Calculated properties

* Cu3TaSe2S2 (Cmm2): PET-MAD-S 1.6 (machine-learned potential) conventional cell volume (16 atoms) 348.1 Å³, volume per atom 21.75 Å³
* Pb4Se5Tl (I4/mmm, tetragonal): DFT (r2SCAN) conventional cell volume (20 atoms) 582.8 Å³